Calculated properties

formula	symmetry	functional	result
Sm₄Si₂O₇S₃	I4₁/amd, #141	HSE06	cell volume V 1952 Å³; number of formula units Z 8
Zr2Ti2BiSb	I4mm	PBEsol	unit cell volume (12 atoms) 246.6 Å³; volume per atom 20.55 Å³
MgHgSe₂	R3m, #160	r2SCAN+rVV10	unit cell volume (hexagonal axes) 329.6 Å³; number of formula units Z 3; volume per atom 27.47 Å³
ZnSe	-	revPBE+D3(BJ)	unit cell volume 179.1 Å³; number of atoms in the cell 8
Zr₃Bi	I4̄, #82	r2SCAN	cell volume 772.8 Å³; number of atoms in the cell 32
Zr₃NO	R3̄, #148	MACE-MPA-0 (machine-learned potential)	cell volume (hexagonal axes, Z = 6) 442.6 Å³
TaNb₂Mo	P4/mmm, #123	r2SCAN	unit cell volume (4 atoms) 69.28 Å³
TaTi₆	I4/mmm, #139	HISS	unit-cell volume 244.3 Å³; number of atoms in the cell 14; volume per atom 17.45 Å³
CuAgI₂	P4̄m2, #115	PBEsol	unit cell volume 118.6 Å³; number of atoms in the cell 4
Hf2Ti2C3	C2/m	r2SCAN	unit cell volume (Z = 2) 182.3 Å³
TaNb₅N₆	P6̄m2, #187	PET-OMat-S (machine-learned potential)	unit-cell volume 130.8 Å³; number of atoms in the cell 12; volume per atom 10.90 Å³
SrMgF₄	Cmcm, #63	HSE06	unit cell volume (Z = 4) 331.5 Å³
Li₂AcGaSe₃S	Cm, #8	PET-OMat-S+D3(BJ) (machine-learned potential)	conventional cell volume (Z = 2) 354.2 Å³
RbNaO₈Br₂	R3m, #160	PBE+D3(BJ)	volume of the conventional unit cell (hexagonal axes) 765.8 Å³; number of formula units Z 3
VRuCu2	P4/mmm	r2SCAN	volume of the unit cell (Z = 1) 49.45 Å³
NdIrInAl₂Ga₂	P4̄m2, #115	PBEsol	volume of the unit cell (7 atoms) 133.3 Å³; volume per atom 19.05 Å³
L21 Co₂TaAl	-	r2SCAN	unit-cell volume (Z = 4) 207.7 Å³
InGaAsSb	R3m	LDA	cell volume V (hexagonal axes, 12 atoms) 335.8 Å³; volume per atom 27.99 Å³
Ag10SbPS8	Cm	PBEsol	cell volume V 783.7 Å³; number of formula units Z 2; volume per atom 19.59 Å³
Pb₂CdS₂Se	P1, #1	MS1	unit cell volume (Z = 1) 164.3 Å³; volume per atom 27.39 Å³
fluorite IrO2	Fm-3m	r2SCAN	volume of the unit cell 119.5 Å³; number of formula units Z 4
TaNbO₅	P2₁/m, #11	r2SCAN	cell volume 195.0 Å³; number of formula units Z 2
SrMgAsBr	P4/nmm	optB88-vdW	cell volume (8 atoms) 218.4 Å³
ZrPtAl₅	P4/mmm, #123	r2SCAN	volume of the unit cell 120.1 Å³; number of atoms in the cell 7